Computed values

At the hybrid DFT (HSE06) level, a pair made of an oxygen vacancy defect and a hydrogen interstitial in beta-Ga₂O₃ (C2/m) (remark: the atom fills the vacancy) shows a total magnetisation (charge state +1) of 0 μB.
At the hybrid DFT (HSE06) level, a vacancy of Hf next to a vacancy of O in monoclinic HfO2 (P21/c) (remark: v_Hf–v_O(-4) may not be converged) shows a total magnetisation (charge state -4) of 0 μB.
At the hybrid DFT (HSE06) level, Si on Ga's site next to a vacancy of Ga in zinc-blende GaAs (F-43m) shows a total magnetisation (charge state -1) of 1 μB and a total magnetisation (charge state -2) of 0 μB.
According to hybrid DFT (HSE06), As on Si's site next to Ti on Si's site in 4H-SiC (P63mc) has a total magnetisation (charge state +1) of 0 μB and a total magnetisation (charge state 0) of 1 μB.